With rev-vdW-DF2, we obtain for trigonal GaBNAs (P3m1, No. 156) a cell volume (4 atoms) of 56.89 Å³.
Calculations on rhombohedral TiAl3O6 (R3, No. 146) with SevenNet-l3i5 (machine-learned potential) yield a cell volume (hexagonal axes, Z = 3) of 278.4 Å³ and a volume per atom of 9.280 Å³.
With r2SCAN, we obtain for monoclinic Ca3Lu4O9 (C2/m, No. 12) a cell volume (Z = 2) of 430.1 Å³.
Calculations on Li2MgGeO4 (Pmn21) with r2SCAN yield a cell volume (Z = 2) of 171.7 Å³.
With LDA, we obtain for monoclinic TiCrV2O8 (C2/m, No. 12) (remark: doubtful) a cell volume of 264.9 Å³, a number of atoms in the cell of 24 and a volume per atom of 11.04 Å³.
With BEEF-vdW, we obtain for hexagonal Nb3SnS6 (P6322, No. 182) a cell volume of 433.3 Å³ and a number of atoms in the cell of 20.
With r2SCAN+rVV10, we obtain for trigonal Mg6Se7 (P-3m1, No. 164) a cell volume of 274.7 Å³ and a number of atoms in the cell of 13.
Calculations on D022-TiGa3 with PBEsol yield a cell volume (Z = 2) of 121.7 Å³.
Calculations on hexagonal Mn3Sn (P63/mmc, No. 194) with LAK yield a cell volume (8 atoms) of 143.8 Å³.
Calculations on tetragonal AgAl4 (I4/m, No. 87) with EAM (force field) yield a cell volume (Z = 2) of 166.9 Å³.
Calculations on monoclinic Ag3TlGa2Se6 (C2/m, No. 12) with BEEF-vdW yield a cell volume (24 atoms) of 551.7 Å³.
With SevenNet-0 (machine-learned potential), we obtain for monoclinic ZrO2 a cell volume (12 atoms) of 146.6 Å³.
Calculations on orthorhombic InGaPSb (Pmm2, No. 25) with SG4 yield a cell volume of 212.9 Å³ and a number of formula units Z of 2.
With PBEsol, we obtain for hexagonal CoO (P63mc, No. 186) (remark: not the ground state) a cell volume of 36.86 Å³, a number of atoms in the cell of 4 and a volume per atom of 9.214 Å³.
With HSE06, we obtain for triclinic Sr7CdMn4Sb4O24 (P1, No. 1) a cell volume of 493.2 Å³ and a number of formula units Z of 1.
With HSE06, we obtain for CaGa2S4 (P21/c) a cell volume (Z = 8) of 1287 Å³ and a volume per atom of 22.99 Å³.
Calculations on orthorhombic NiRh2O4 (Imma, No. 74) with r2SCAN+U yield a cell volume of 308.0 Å³ and a number of formula units Z of 4.
With rev-vdW-DF2, we obtain for trigonal Ge3SSeTe (P3m1, No. 156) a cell volume (Z = 1) of 141.6 Å³.
Calculations on tetragonal Pb2CuWO6 (I4/m, No. 87) with PET-OMat-S (machine-learned potential) yield a cell volume of 266.0 Å³, a number of formula units Z of 2 and a volume per atom of 13.30 Å³.
Calculations on TiTa6Ru5 (Cmmm) with r2SCAN yield a cell volume of 378.5 Å³ and a number of atoms in the cell of 24.
Calculations on cubic NbS (Fm-3m, No. 225) with PET-MAD-S 1.6 (machine-learned potential) yield a cell volume of 129.0 Å³ and a number of formula units Z of 4.
Calculations on tetragonal La2Mn2O3Se2 (I4/mmm, No. 139) with HSE06 yield a cell volume (18 atoms) of 325.3 Å³ and a volume per atom of 18.07 Å³.
With r2SCAN, we obtain for orthorhombic Pb2Ge3Si3 (Amm2, No. 38) a cell volume of 411.1 Å³ and a number of formula units Z of 2.
Calculations on M'-LuTaO4 with optB88-vdW yield a cell volume of 145.4 Å³, a number of formula units Z of 2 and a volume per atom of 12.12 Å³.